DFT results

With DFT-PBE, we obtain for tetragonal CoLaSb2 [P4/nmm, #129] a volume of the unit cell (8 atoms) of 196.9 Å³.
Calculations on ZrSnO4 [P-4m2] with revPBE yield a volume of the unit cell of 71.81 Å³ and a number of atoms in the cell of 6.
With r²SCAN+rVV10, we obtain for rhombohedral Ac2PaRbS6 [R3, #146] a volume of the unit cell (hexagonal axes, 30 atoms) of 945.9 Å³.
Calculations on tetragonal CdHgSe4Zn2 [I-42m, #121] with rev-vdW-DF2 yield a volume of the unit cell of 426.1 Å³, a number of formula units Z of 2 and a volume per atom of 26.63 Å³.
With DFT (r2SCAN), we obtain for rhombohedral AlLuO3 [R3c, #161] a volume of the unit cell (hexagonal axes, 30 atoms) of 300.3 Å³.
With PBE0, we obtain for monoclinic HRbSe [P21/m, #11] a volume of the unit cell of 180.7 Å³ and a number of formula units Z of 2.
Calculations on triclinic BrCl3CsOV [P1, #1] with DFT-PBEsol yield a volume of the unit cell (7 atoms) of 196.6 Å³.
With DFT-PBE, we obtain for tetragonal ordered CsI0.5Br0.5 [P4/mmm, #123] a volume of the unit cell (4 atoms) of 187.9 Å³ and a volume per atom of 46.98 Å³.
With PET-OMat-S (machine-learned potential), we obtain for MnGa [P213] a volume of the unit cell of 111.9 Å³ and a number of atoms in the cell of 8.
With DFT (r2SCAN), we obtain for orthorhombic AsFeTi [Pnma, #62] a volume of the unit cell (12 atoms) of 169.6 Å³.
Calculations on trigonal ordered Sn0.25Si0.75C [P3m1, #156] with MACE-MPA-0 (machine-learned potential) yield a volume of the unit cell (8 atoms) of 95.47 Å³.
With hybrid DFT (HSE06), we obtain for Zr8Ru3Pd [P4/mmm] a volume of the unit cell of 230.3 Å³ and a number of atoms in the cell of 12.
With r²SCAN+rVV10, we obtain for monoclinic Cl2OTa [C2/m, #12] a volume of the unit cell (Z = 4) of 318.2 Å³.
With PET-OMat-S+D3(BJ) (machine-learned potential), we obtain for monoclinic BeMg2SeTe4Zn2 [Cm, #8] a volume of the unit cell (Z = 4) of 1098 Å³ and a volume per atom of 27.46 Å³.
Calculations on trigonal BrCsGeO6 [P312, #149] with hybrid DFT (HSE06) yield a volume of the unit cell (9 atoms) of 141.8 Å³.
Calculations on alpha-BrNZr with r²SCAN+D4 yield a volume of the unit cell of 131.0 Å³, a number of formula units Z of 2 and a volume per atom of 21.83 Å³.
Calculations on rhombohedral As3HgO6Tl [R3, #146] with DFT (LDA) yield a volume of the unit cell (hexagonal axes, Z = 3) of 616.7 Å³.
Calculations on rhombohedral CdGeSe3 [R3m, #160] with rVV10 yield a volume of the unit cell (hexagonal axes, 15 atoms) of 356.0 Å³.
Calculations on Nb4Rh4AsP3 [Pm] with DFT (r2SCAN) yield a volume of the unit cell of 174.0 Å³ and a number of formula units Z of 1.
Calculations on monoclinic Co2Cu8NiPt3 [C2, #5] with EAM (force field) yield a volume of the unit cell (Z = 2) of 329.3 Å³.
Calculations on monoclinic Cl2Cs2KO4Rb [Cm, #8] with hybrid DFT (HSE06) yield a volume of the unit cell of 572.4 Å³, a number of formula units Z of 2 and a volume per atom of 28.62 Å³.
With r²SCAN+rVV10, we obtain for C16H8Br6IS12 [P-1] a volume of the unit cell (Z = 1) of 725.8 Å³.
Calculations on In3Ga2P3Sb2 [F222] with PET-OMat-S (machine-learned potential) yield a volume of the unit cell (40 atoms) of 1113 Å³ and a volume per atom of 27.82 Å³.
Calculations on Ra2N [P-3m1] with r²SCAN+D4 yield a volume of the unit cell of 115.5 Å³ and a number of atoms in the cell of 3.